Ir₂RhMg (Imma, orthorhombic) was studied in DFT (r2SCAN), where its cell volume equals 229.0 Å³, its number of atoms in the cell equals 16 and its volume per atom equals 14.31 Å³.

Within r²SCAN+U, CoBaTeO₆ (C2/c, monoclinic) is found to have a cell volume (Z = 4) of 518.4 Å³.

AlFe₃V₂ (P4/mmm, tetragonal) was studied in PET-OMat-S (machine-learned potential), where its cell volume (Z = 1) equals 70.62 Å³.

Within r²SCAN+rVV10, In₈Ir₃Ni₆CsSb₂ (R3̄m, rhombohedral) is found to have a cell volume (hexagonal axes) of 2437 Å³ and a number of formula units Z of 6.

Bi₃SnLi (R3̄m, rhombohedral) was studied in r²SCAN+rVV10, where its cell volume (hexagonal axes, Z = 6) equals 919.2 Å³.

ZrOTe (P2₁3, cubic) was studied in DFT-LDA, where its cell volume (Z = 4) equals 213.4 Å³.

Within DFT (PBE), Al₂CuRh (Fm3̄m, cubic) is found to have a cell volume (Z = 4) of 215.9 Å³.

WTi₇O₁₆ (P1, triclinic) was studied in SevenNet-0 (machine-learned potential), where its cell volume (Z = 1) equals 241.8 Å³.

Within DFT (PBEsol), zinc-blende indium nitride is found to have a cell volume of 123.5 Å³, a number of atoms in the cell of 8 and a volume per atom of 15.44 Å³.

RuBaCsO₄ (P4/nmm, tetragonal) was studied in DFT (r2SCAN), where its cell volume equals 231.1 Å³, its number of formula units Z equals 2 and its volume per atom equals 16.51 Å³.

Within DFT-LDA, PdNb₃ (Pm3̄n, cubic) is found to have a cell volume (8 atoms) of 132.2 Å³.

Within DFT (r2SCAN), TaBaF₆ (R3̄, rhombohedral) is found to have a cell volume (hexagonal axes, Z = 3) of 355.2 Å³.

ScLiAs (P6₃/mmc, hexagonal) was studied in DFT (r2SCAN), where its cell volume (Z = 2) equals 98.70 Å³ and its volume per atom equals 16.45 Å³.

Within GFN1-xTB (tight binding), C7Si5 (P3m1) is found to have a cell volume of 130.8 Å³ and a number of atoms in the cell of 12.

mercuric oxide (P6₃mc, hexagonal) was studied in PET-OMat-S+D3(BJ) (machine-learned potential), where its cell volume (12 atoms) equals 217.6 Å³.

Within DFT (r2SCAN), Fe₆GeTe₆S₂ (C222, orthorhombic) is found to have a cell volume (Z = 2) of 782.7 Å³ and a volume per atom of 26.09 Å³.

Within DFT (r2SCAN), HgRbCs₂F₆ (Fm3̄m, cubic) is found to have a cell volume (40 atoms) of 874.4 Å³ and a volume per atom of 21.86 Å³.

Within DFT-LDA, ScInCl₆ (C2, monoclinic) is found to have a cell volume of 387.0 Å³, a number of atoms in the cell of 16 and a volume per atom of 24.19 Å³.

fluorite hafnium oxide was studied in DFT-LDA, where its cell volume (Z = 4) equals 123.9 Å³.

Within r²SCANh, CrAl35As18P18 (Pm) is found to have a cell volume of 1554 Å³ and a number of formula units Z of 1.

Within DFT (PBEsol), Ge3TiO8 (P2/m) is found to have a cell volume (Z = 1) of 116.1 Å³ and a volume per atom of 9.674 Å³.

MgZrZn2 (Amm2) was studied in BEEF-vdW, where its cell volume (8 atoms) equals 149.0 Å³.

Ba4GeSb4 (P42/nmc) was studied in r²SCAN+rVV10, where its cell volume (18 atoms) equals 709.9 Å³.

HfPt6Ge6 (P6/mmm) was studied in PET-OMat-S (machine-learned potential), where its cell volume (Z = 1) equals 221.3 Å³.